SrLi<sub>2</sub>Al<sub>3</sub> (P6/mmm) | PET-MAD-S 1.6 (machine-learned potential) | unit cell volume 124.6 Å³ | number of atoms in the cell 6 | volume per atom 20.76 Å³
cubic lanthanum aluminate | DFT-PBEsol | unit cell volume (Z = 1) 53.63 Å³
Y<sub>2</sub>AuMg (Fm-3m) | DFT-r2SCAN | unit cell volume 395.0 Å³ | number of atoms in the cell 16
SiGe<sub>4</sub>C<sub>3</sub> (P-43m) | GFN1-xTB (tight binding) | unit cell volume (Z = 1) 121.8 Å³
Pb<sub>2</sub>CdSTe<sub>2</sub> (P-3m1) | r2SCAN+rVV10 | unit cell volume 174.8 Å³ | number of atoms in the cell 6
GeSnO<sub>3</sub> (Pm-3m) | DFT-PBE | unit cell volume (5 atoms) 66.70 Å³
ZrTaAlC (P-6m2) | DFT-PBEsol | unit cell volume 122.9 Å³ | number of formula units Z 2 | volume per atom 15.36 Å³
KPd<sub>2</sub>Te<sub>2</sub> (I4/mmm) | DFT-PBEsol | unit cell volume (10 atoms) 249.6 Å³
TiCoGeSi (Pmn21) | SevenNet-0 (machine-learned potential) | unit cell volume (Z = 2) 106.9 Å³
AgIn<sub>8</sub>Al<sub>7</sub>O<sub>24</sub> (P-6m2) | r2SCANh | unit cell volume 440.4 Å³ | number of atoms in the cell 40
TbMnWO<sub>6</sub> (P2<sub>1</sub>) | r2SCAN+U | unit cell volume 222.1 Å³ | number of atoms in the cell 18
CaTaNi6 (P4/mmm) | N12 | unit cell volume 101.7 Å³ | number of formula units Z 1 | volume per atom 12.72 Å³
CoPt<sub>3</sub>O<sub>6</sub> (Cmmm) | r2SCAN+U | unit cell volume (Z = 2) 223.6 Å³
Mn<sub>3</sub>Fe<sub>2</sub>Ge<sub>3</sub> (P6<sub>3</sub>/mcm) | DFT-r2SCAN | unit cell volume 219.2 Å³ | number of formula units Z 2
TiC (P63/mmc) | DFT-r2SCAN | unit cell volume (Z = 2) 43.04 Å³
CoNi<sub>5</sub>In<sub>2</sub> (I4/mmm) | DFT-PBEsol | unit cell volume 200.2 Å³ | number of atoms in the cell 16
KSnAs3O6 (R3) | DFT-r2SCAN | unit cell volume (hexagonal axes) 781.1 Å³ | number of atoms in the cell 33 | volume per atom 23.67 Å³
CuHg<sub>2</sub>GaS<sub>4</sub> (I-4) | DFT-r2SCAN | unit cell volume 352.5 Å³ | number of formula units Z 2
Cs<sub>2</sub>Zn<sub>2</sub>SbP (Pmmn) | DFT-r2SCAN | unit cell volume 388.3 Å³ | number of formula units Z 2 | volume per atom 32.36 Å³
NbMo5PtIr (Pmm2) | r2SCAN+SOC | unit cell volume (Z = 1) 125.6 Å³ | volume per atom 15.69 Å³
praseodymium calcium oxyborate (Cm) | HSEsol | unit cell volume (36 atoms) 451.4 Å³
rock-salt strontium telluride | PET-OMat-S (machine-learned potential) | unit cell volume (Z = 4) 304.3 Å³
SnSi7 (Pmm2) | DFT-PBEsol | unit cell volume (8 atoms) 172.5 Å³
potassium nitrate (P-42<sub>1</sub>m) | DFT-PBE | unit cell volume 153.7 Å³ | number of atoms in the cell 10